Computed values

strontium rhodium oxide SrRh<sub>2</sub>O<sub>4</sub> [#59] / r2SCAN / bulk modulus B 136 GPa
potassium platinum phosphide K<sub>3</sub>PtP<sub>2</sub> [#15] / HSE06 / calculated E<sub>gap</sub> 0.00 eV
Sr2CdSb2 [Cmc21], -0.5% uniaxial strain along [001] / r2SCAN / cell volume per atom 34.0 Å³/atom
Ba<sub>2</sub>GeSe<sub>5</sub> [#14] / r²SCAN+rVV10 / energy above the convex hull 0.0 meV/atom / E<sub>coh</sub> per atom 4.17 eV atom⁻¹ / D<sub>calc</sub> 5.24 g/cm3
ScZnIn [Imm2] / r2SCAN / scandium 3d density of states at the Fermi energy per eV per scandium atom 1.03 / zinc 3d density of states at the Fermi energy per eV per zinc atom 0.012 / indium 5s density of states at the Fermi energy per eV per indium atom 0.010 / indium 5p density of states at the Fermi energy per eV per indium atom 0.19
intermetallic CaMgAu [#189] / r2SCAN / optical reflectivity R at 450 nm 65 % / optical reflectivity R at 550 nm 72 % / optical reflectivity R at 633 nm 71 % / optical reflectivity R at 650 nm 71 %
hafnium cobalt phosphide HfCo<sub>6</sub>P<sub>4</sub> [#187] / r2SCAN / elastic stiffness C11 389 GPa / elastic stiffness C12 145 GPa / elastic stiffness C13 149 GPa / elastic stiffness C33 380 GPa / elastic stiffness C44 89.4 GPa
palladium platinum selenide PdPt<sub>3</sub>Se<sub>8</sub> [#166], electron carriers / r²SCAN+SOC (remark: The undoped crystal's own electrons and holes change the coefficient by 10 μV/K or more up to 10²⁰ per cm³ at 300 K, up to 10²⁰ at 600 K and up to 10²⁰ at 900 K, and the second set's often at heavier doping and lower temperature too. Those values hang on the overlap, and on giving electrons and holes the same relaxation time. r2SCAN can close a real gap. HSE06 gives these bands a gap of 0.06 eV) / maximum power factor divided by relaxation time at 300 K 4.9 ×10¹⁰ W/(m K² s) / maximum power factor divided by relaxation time at 600 K 15 ×10¹⁰ W/(m K² s) / maximum power factor divided by relaxation time at 900 K 31 ×10¹⁰ W/(m K² s)
NiSi(111) (Pnma) on an InF<sub>3</sub>(10-14) (R-3c) substrate / r²SCAN+rVV10 (remark: this method failed a lab check: work of separation) / ideal work of separation (W<sub>sep</sub>) 1.62 J/m^2
Cd2Ge2As3P [C2] / r²SCAN+rVV10 / VBM-referenced center of mass of the occupied As 4s partial DOS -10.90 eV / As 4p orbital occupancy per atom 3.9 / VBM-referenced center of mass of the occupied As 4p partial DOS -2.80 eV / P 3p orbital occupancy per atom 4.0 / VBM-referenced center of mass of the occupied P 3p partial DOS -3.13 eV
sodium zinc indium chloride NaZnInCl<sub>4</sub> [#11] / r²SCAN+rVV10 / V<sub>zz</sub>(Na) -0.43 ×10²¹ V/m² / asymmetry parameter of the electric field gradient at Na 0.85 / unsigned quadrupole coupling constant (QCC) of Na 1.08 MHz / Na NQR frequency ν<sub>NQR</sub> (highest line) 0.600 MHz / V<sub>zz</sub>(Zn) -1.13 ×10²¹ V/m² / asymmetry parameter of the electric field gradient at Zn 0.65
scandium nickel germanide Sc<sub>3</sub>Ni<sub>2</sub>Ge<sub>3</sub> [#63] / r2SCAN / scandium 3d density of states at the Fermi energy per eV per scandium atom 0.47 / nickel 3d density of states at the Fermi energy per eV per nickel atom 0.31 / germanium 4s density of states at the Fermi energy per eV per germanium atom 0.011 / germanium 4p density of states at the Fermi energy per eV per germanium atom 0.17
Sc2HfP2 [P4/mbm] / r2SCAN / shear modulus of elasticity 80.2 GPa / E-modulus 195 GPa / Poisson's ratio ν 0.22 / D<sub>calc</sub> 6.14 g/cm3 / hydrostatic bulk modulus 114 GPa / universal anisotropic index 0.05
cobalt germanide Co<sub>7</sub>Ge<sub>2</sub> [#229], double counting: fixed, bands: r2scan, kelvin: 600 / r²SCAN+DMFT at 600 K with a fixed double counting / percentage of magnetic-ion-derived states at the poorer edge of the DMFT gap E<sub>g</sub>, reported as 0 if E<sub>g</sub> is zero or set by a wide band 0.00 %
intermetallic Ca<sub>2</sub>ScPt<sub>2</sub> [#15] / r2SCAN / Sc 3d orbital occupancy per atom 1.8 / occupied Sc 3d band center relative to the Fermi level -2.38 eV / Pt 5d orbital occupancy per atom 9.3 / occupied Pt 5d band center relative to the Fermi level -3.48 eV
Ga<sub>2</sub>AsP(112) (P-4m2) [zincblende (110)] on CuInS<sub>2</sub>(110) (I-42d), fit 2 / r²SCAN+rVV10 (remark: not checked against measurements) / valence band offset of Ga<sub>2</sub>AsP with respect to CuInS<sub>2</sub> -0.08 eV / conduction band offset of Ga<sub>2</sub>AsP with respect to CuInS<sub>2</sub> 0.96 eV
MgZn2-type SmOs<sub>2</sub> / r2SCAN / plasma frequency ω<sub>p</sub> 3.96 eV / r.m.s. Fermi speed 3.30 ×10⁵ m/s / ρλ 11.1 ×10⁻¹⁶ Ω m² / lowest plasma frequency ω<sub>p</sub> 3.88 eV / largest principal plasma frequency 4.10 eV / ρλ product along the best axis 9.79 ×10⁻¹⁶ Ω m²
indium tungsten oxide In<sub>6</sub>WO<sub>12</sub> [#148], In-on-W antisite defect / r²SCAN with HSE06 band edges (remark: further charges may be stable) / E<sub>ZPL</sub> (electron capture, initial charge 0) 2.17 eV / Franck–Condon relaxation energy on electron trapping by the 0 charge state 1.38 eV / mean phonon energy of the q → q − 1 electron-capture transition with q = 0 78 meV / lower limit on the Huang–Rhys factor for electron capture by a center of charge 0 17.7 / classical activation energy for non-radiative electron capture by a centre of charge 0 0.11 eV
AlSiSe<sub>3</sub> [#162], (10-13) slab, terminated by Se over Se, half a plane of Si, Se, Al, Se and Se / r²SCAN+rVV10 / occupied surface-state energy relative to the VBM 0.11 eV / mean tensile surface stress (τ<sub>11</sub> + τ<sub>22</sub>)/2 0.2 N/m
intermetallic YIr<sub>3</sub>Sn<sub>2</sub> [#183] / r2SCAN / cell volume per atom 20.0 Å³/atom
BeSiAsP [#24], T = 600 K / r2SCAN / wavenumber below which modes carry 50% of the heat in a polycrystal with 100 nm grains 111 cm⁻¹ / wavenumber below which modes carry 90% of the heat in a polycrystal with 100 nm grains 203 cm⁻¹
copper titanate [#2] / r²SCAN and HSE06 / maximum polar-mode LO frequency ω<sub>LO</sub> 852 cm⁻¹
LiLuP4O12 [C2/c] / r2SCAN / energy above the convex hull 0.0 meV/atom / E<sub>coh</sub> per atom 5.62 eV atom⁻¹ / D<sub>calc</sub> 3.81 g/cm3
Mg3NpO6 [R-3] / r2SCAN / magnetic moment per atom 0.00 μB per atom